Q: What does r²SCAN+SOC give for holes in monoclinic CuGaTeSe (Cc) (remark: The undoped crystal's own electrons and holes change the coefficient by 10 μV/K or more up to 10¹⁹ per cm³ at 900 K, and the second set's often at heavier doping and lower temperature too. Those values hang on the gap, and on giving electrons and holes the same relaxation time. r2SCAN usually makes a gap too narrow. HSE06 gives these bands a gap of 1.26 eV)?
A: The peak relaxation-time-normalized power factor at 300 K with S at least 100 μV K⁻¹ in absolute value is 6.0 ×10¹⁰ W/(m K² s) and the peak relaxation-time-normalized power factor at 600 K with S at least 100 μV K⁻¹ in absolute value is 27 ×10¹⁰ W/(m K² s).

Task: estimate the r²SCAN+SOC result for conduction electrons in cubic ordered In0.125Ga0.875As (F-43m) (remark: The undoped crystal's own electrons and holes change the coefficient by 10 μV/K or more up to 10¹⁸ per cm³ at 900 K, and the second set's often at heavier doping and lower temperature too. Those values hang on the gap, and on giving electrons and holes the same relaxation time. r2SCAN usually makes a gap too narrow. HSE06 gives these bands a gap of 1.00 eV).
Answer: peak relaxation-time-normalized power factor at 600 K with S at least 100 μV K⁻¹ in absolute value 2.2 ×10¹⁰ W/(m K² s)

Q: What does r²SCAN+SOC give for holes in cubic NiP2 (remark: The undoped crystal's own electrons and holes change the coefficient by 10 μV/K or more up to 10²⁰ per cm³ at 300 K, up to 10²⁰ at 600 K and up to 10²¹ at 900 K, and the second set's often at heavier doping and lower temperature too. Those values hang on the overlap, and on giving electrons and holes the same relaxation time. r2SCAN can close a real gap. HSE06 gives these bands no gap)?
A: The peak thermoelectric power factor per relaxation time at 300 K is 27 ×10¹⁰ W/(m K² s), the peak thermoelectric power factor per relaxation time at 600 K is 89 ×10¹⁰ W/(m K² s) and the peak thermoelectric power factor per relaxation time at 900 K is 140 ×10¹⁰ W/(m K² s).

Q: What does r²SCAN+SOC give for holes in triclinic Ag2W2O7 (P-1)?
A: The peak thermoelectric power factor per relaxation time at 300 K is 10 ×10¹⁰ W/(m K² s), the peak thermoelectric power factor per relaxation time at 600 K is 12 ×10¹⁰ W/(m K² s) and the peak thermoelectric power factor per relaxation time at 900 K is 13 ×10¹⁰ W/(m K² s).

Q: What does HSE06+SOC give for electrons in Sr2Bi2O2Se3 (C2/m)?
A: The peak thermoelectric power factor per relaxation time at 300 K is 15 ×10¹⁰ W/(m K² s), the peak thermoelectric power factor per relaxation time at 600 K is 27 ×10¹⁰ W/(m K² s) and the peak thermoelectric power factor per relaxation time at 900 K is 38 ×10¹⁰ W/(m K² s).

Task: estimate the HSE06+SOC result for electrons in Li(NH3)B3H8 (Cc).
Answer: peak thermoelectric power factor per relaxation time at 300 K 11 ×10¹⁰ W/(m K² s), peak thermoelectric power factor per relaxation time at 600 K 25 ×10¹⁰ W/(m K² s) and peak thermoelectric power factor per relaxation time at 900 K 32 ×10¹⁰ W/(m K² s)

Task: estimate the r²SCAN+SOC result for conduction electrons in monoclinic Sr3P14 (P2_1/c).
Answer: peak thermoelectric power factor per relaxation time at 300 K 20 ×10¹⁰ W/(m K² s), peak thermoelectric power factor per relaxation time at 600 K 33 ×10¹⁰ W/(m K² s) and peak thermoelectric power factor per relaxation time at 900 K 39 ×10¹⁰ W/(m K² s)

Task: estimate the HSE06+SOC result for conduction electrons in orthorhombic Y2SeS2 (Immm).
Answer: peak relaxation-time-normalized power factor at 300 K with S at least 100 μV K⁻¹ in absolute value 4.1 ×10¹⁰ W/(m K² s) and peak relaxation-time-normalized power factor at 600 K with S at least 100 μV K⁻¹ in absolute value 15 ×10¹⁰ W/(m K² s)

Task: estimate the r²SCAN+SOC result for holes in ordered Hf0.5Zr0.5O2 (I4_1md).
Answer: peak thermoelectric power factor per relaxation time at 300 K 5.8 ×10¹⁰ W/(m K² s), peak thermoelectric power factor per relaxation time at 600 K 16 ×10¹⁰ W/(m K² s) and peak thermoelectric power factor per relaxation time at 900 K 31 ×10¹⁰ W/(m K² s)

Q: What does HSE06+SOC give for conduction electrons in monoclinic AgAlTeS (Cc)?
A: The peak relaxation-time-normalized power factor at 600 K with S at least 100 μV K⁻¹ in absolute value is 4.8 ×10¹⁰ W/(m K² s) and the peak relaxation-time-normalized power factor at 900 K with S at least 100 μV K⁻¹ in absolute value is 10 ×10¹⁰ W/(m K² s).

Q: What does HSE06+SOC give for conduction electrons in tetragonal LaYCu2O2S2 (P4mm)?
A: The peak relaxation-time-normalized power factor at 900 K with S at least 100 μV K⁻¹ in absolute value is 24 ×10¹⁰ W/(m K² s).

Task: estimate the r²SCAN+SOC result for conduction electrons in orthorhombic Sr2La2O5 (Cmce).
Answer: peak thermoelectric power factor per relaxation time at 300 K 6.7 ×10¹⁰ W/(m K² s), peak thermoelectric power factor per relaxation time at 600 K 16 ×10¹⁰ W/(m K² s) and peak thermoelectric power factor per relaxation time at 900 K 22 ×10¹⁰ W/(m K² s)

Q: What does HSE06+SOC give for holes in Cu3GaAl2Se6 (C2)?
A: The peak thermoelectric power factor per relaxation time at 300 K is 8.3 ×10¹⁰ W/(m K² s), the peak thermoelectric power factor per relaxation time at 600 K is 27 ×10¹⁰ W/(m K² s) and the peak thermoelectric power factor per relaxation time at 900 K is 45 ×10¹⁰ W/(m K² s).

Task: estimate the HSE06+SOC result for conduction electrons in cubic SrGeF6 (Fm-3m).
Answer: peak thermoelectric power factor per relaxation time at 300 K 3.3 ×10¹⁰ W/(m K² s), peak thermoelectric power factor per relaxation time at 600 K 9.0 ×10¹⁰ W/(m K² s) and peak thermoelectric power factor per relaxation time at 900 K 16 ×10¹⁰ W/(m K² s)

Task: estimate the HSE06+SOC result for holes in orthorhombic Sr3As4 (Fdd2).
Answer: peak thermoelectric power factor per relaxation time at 300 K 11 ×10¹⁰ W/(m K² s), peak thermoelectric power factor per relaxation time at 600 K 19 ×10¹⁰ W/(m K² s) and peak thermoelectric power factor per relaxation time at 900 K 27 ×10¹⁰ W/(m K² s)

Q: What does HSE06+SOC give for holes in rock salt SnSe (Fm-3m)?
A: The peak relaxation-time-normalized power factor at 300 K with S at least 100 μV K⁻¹ in absolute value is 17 ×10¹⁰ W/(m K² s) and the peak relaxation-time-normalized power factor at 600 K with S at least 100 μV K⁻¹ in absolute value is 46 ×10¹⁰ W/(m K² s).